Computed values

Formula  Symmetry  Case  Method  Remark  Result
B2 Co2 Sc1  I4/mmm  -  r2SCAN  -  Co quadrupolar coupling constant C_Q (absolute value) 22.5 MHz; max. NQR freq. (Co) 4.81 MHz; main component V_zz of the EFG tensor at B 0.61 ×10²¹ V/m²; asymmetry parameter η of the B EFG tensor 0.00; B quadrupolar coupling constant C_Q (absolute value) 0.599 MHz; max. NQR freq. (B) 0.300 MHz
elpasolite-type K2LiFeF6  -  point defect F_i^{×}, 30-atom supercell, elemental reference states  PBEsol  -  E_form 0.61 eV
Pd1 Pt2 Sr2  Immm  -  PBEsol + spin-orbit coupling  -  electrical resistivity along the a axis at 300 K 16 μΩ-cm; resistivity ρ_b at T = 300 K 20 μΩ-cm; ρ (I ∥ c) at 300 K 32 μΩ-cm
Zr2Co2Au  P4/mbm  -  r2SCAN  -  interband contribution to ε_2 at 0.5 eV 64; interband contribution to ε_2 at 0.75 eV 30; interband contribution to ε_2 at 1 eV 30; interband contribution to ε_2 at 1.25 eV 31; interband contribution to ε_2 at 1.5 eV 26; interband contribution to ε_2 at 2 eV 26
Al1 F6 Na1 Tl2 (110)  Fm-3m  film thickness 11.7 Å  vdW-DF3-opt2  doubtful: it includes the strain energy of another functional's geometry  surface energy σ 0.47 J/m²
titania-II  Pbcn  point defect Sm_Ti, growth conditions giving the lowest defect formation energy  r2SCAN with HSE06 band edges  -  E_f(q = +1, E_F = E_VBM) 3.55 eV; E_f(q = -1, E_F = E_VBM) 4.08 eV
gold(001) coating on nickel monosilicide (210)  -  -  r2SCAN+rVV10  -  interfacial work of separation 2.74 J/m²; metal–substrate work of adhesion W_a (not exceeding 2σ_metal) 2.74 J/m²; contact angle (CA) 15 °; interface distance d_int 1.45 Å
Ag1 La5 S8  I-4  -  HSE06  -  length of lattice vector a 8.669 Å; lattice constant c 8.745 Å; calculated density 5.351 g/cm^3; average distance from each atom to its closest neighbor 2.873 Å; shortest La nearest-neighbour distance 2.868 Å; longest La–X distance (X = first-shell neighbor) 3.206 Å
Ag1 Au4 Pd3  I4/mmm  -  r2SCAN  -  intensity reflection coefficient at 450 nm 50 %; intensity reflection coefficient at 550 nm 57 %; intensity reflection coefficient at 633 nm 62 %; intensity reflection coefficient at 650 nm 63 %
Sn7Ge7Si2  P3m1  -3% biaxial strain in the (10-10) plane  PET-MAD-S 1.6 (machine-learned potential)  -  strain energy E_s 16.81 meV/atom; average in-plane normal stress (+ tensile, − compressive) -3.420 GPa
η-Zr3V3N  -  -  r2SCAN  -  Zr 4d partial density of states at the Fermi level per eV per Zr atom 0.57; V 3d partial density of states at the Fermi level per eV per V atom 1.01; N 2p partial density of states at the Fermi level per eV per N atom 0.063
Bi1 Ga1 O7 Sb1 Y1  Ima2  wavelength: 248, thickness: 2000, diameter: 50, bias: 3, gap: HSE06, bands: semilocal  a photodiode's simulation (drift-diffusion, with HSE06's gap and AMSET on r2SCAN's bands)  -  photodiode cut-off frequency 1.62 GHz; quantum efficiency at a wavelength of 248 nm 100 %; bandwidth-efficiency product 1.62 GHz; saturation current density J_sat 213.1 A/cm²